triclinic C20H16N2O8 (#2) was studied in r²SCAN+rVV10, where its EFG Vzz (N) equals -8.11 ×10²¹ V/m², its N quadrupolar asymmetry parameter ηQ equals 0.28, its absolute value of eQV_zz/h at the nitrogen nucleus equals 4.01 MHz and its N NQR frequency ν_NQR (highest line) equals 3.29 MHz.

Within r²SCAN+U+rVV10, orthorhombic LiMnIn2Cl5 (#36) is found to have an EFG Vzz (Li) of 0.093 ×10²¹ V/m², a Li quadrupolar asymmetry parameter ηQ of 0.64, an absolute value of eQV_zz/h at the lithium nucleus of 0.090 MHz, a Li NQR frequency ν_NQR (highest line) of 0.048 MHz, an EFG Vzz (Mn) of 1.11 ×10²¹ V/m² and a Mn quadrupolar asymmetry parameter ηQ of 0.60.

CuMg2F6 (Cmce) was studied in r²SCAN+U, where its EFG Vzz (Cu) equals -18.4 ×10²¹ V/m², its Cu quadrupolar asymmetry parameter ηQ equals 0.03, its absolute value of eQV_zz/h at the copper nucleus equals 98.0 MHz, its Cu NQR frequency ν_NQR (highest line) equals 49.0 MHz, its EFG Vzz (Mg) equals 1.60 ×10²¹ V/m² and its Mg quadrupolar asymmetry parameter ηQ equals 0.40.

trigonal Ba3AgSb2O9 (#164) was studied in r2SCAN, where its EFG Vzz (Ag) equals -0.98 ×10²¹ V/m², its Ag quadrupolar asymmetry parameter ηQ equals 0.00, its EFG Vzz (Sb) equals 4.58 ×10²¹ V/m², its Sb quadrupolar asymmetry parameter ηQ equals 0.00, its absolute value of eQV_zz/h at the antimony nucleus equals 60.2 MHz and its Sb NQR frequency ν_NQR (highest line) equals 18.1 MHz.

rhombohedral Sc3HfPd4 (#166) was studied in r2SCAN, where its EFG Vzz (Hf) equals 1.11 ×10²¹ V/m², its Hf quadrupolar asymmetry parameter ηQ equals 0.00, its absolute value of eQV_zz/h at the hafnium nucleus equals 90.2 MHz and its Hf NQR frequency ν_NQR (highest line) equals 19.3 MHz.

Ag2CuRhF6 (P21/c) was studied in r2SCAN, where its EFG Vzz (Ag) equals -2.81 ×10²¹ V/m², its Ag quadrupolar asymmetry parameter ηQ equals 0.48, its EFG Vzz (Cu) equals 0.26 ×10²¹ V/m², its Cu quadrupolar asymmetry parameter ηQ equals 0.33, its absolute value of eQV_zz/h at the copper nucleus equals 1.39 MHz and its Cu NQR frequency ν_NQR (highest line) equals 0.707 MHz.

Within r²SCAN+rVV10, Gd2SiBr2 (P-3m1) is found to have an EFG Vzz (Gd) of 1.91 ×10²¹ V/m², a Gd quadrupolar asymmetry parameter ηQ of 0.13, an absolute value of eQV_zz/h at the gadolinium nucleus of 58.5 MHz, a Gd NQR frequency ν_NQR (highest line) of 29.3 MHz, an EFG Vzz (Si) of -0.42 ×10²¹ V/m² and a Si quadrupolar asymmetry parameter ηQ of 0.11.

orthorhombic Cr3GeN (#63) was studied in r2SCAN, where its EFG Vzz (Ge) equals 9.17 ×10²¹ V/m², its Ge quadrupolar asymmetry parameter ηQ equals 0.31, its absolute value of eQV_zz/h at the germanium nucleus equals 43.5 MHz, its Ge NQR frequency ν_NQR (highest line) equals 7.19 MHz, its EFG Vzz (N) equals -1.19 ×10²¹ V/m² and its N quadrupolar asymmetry parameter ηQ equals 0.03.

Within r2SCAN, tetragonal Sc3ZrAl2 (#123) is found to have an EFG Vzz (Zr) of 4.02 ×10²¹ V/m², a Zr quadrupolar asymmetry parameter ηQ of 0.00, an absolute value of eQV_zz/h at the zirconium nucleus of 17.1 MHz, a Zr NQR frequency ν_NQR (highest line) of 5.13 MHz, an EFG Vzz (Al) of -0.71 ×10²¹ V/m² and an Al quadrupolar asymmetry parameter ηQ of 0.00.

orthorhombic Ba3Cu2Sn7 (#65) was studied in r2SCAN, where its EFG Vzz (Cu) equals 0.79 ×10²¹ V/m², its Cu quadrupolar asymmetry parameter ηQ equals 0.84, its absolute value of eQV_zz/h at the copper nucleus equals 4.19 MHz and its Cu NQR frequency ν_NQR (highest line) equals 2.33 MHz.

monoclinic Na3LiBe2F8 (#14) was studied in r2SCAN, where its EFG Vzz (Li) equals -0.064 ×10²¹ V/m², its Li quadrupolar asymmetry parameter ηQ equals 0.61, its absolute value of eQV_zz/h at the lithium nucleus equals 0.062 MHz and its Li NQR frequency ν_NQR (highest line) equals 0.033 MHz.

tetragonal Ca2Ni4IrSb3 (#115) was studied in r2SCAN, where its EFG Vzz (Ca) equals -0.64 ×10²¹ V/m², its Ca quadrupolar asymmetry parameter ηQ equals 0.75, its absolute value of eQV_zz/h at the calcium nucleus equals 0.628 MHz and its Ca NQR frequency ν_NQR (highest line) equals 0.126 MHz.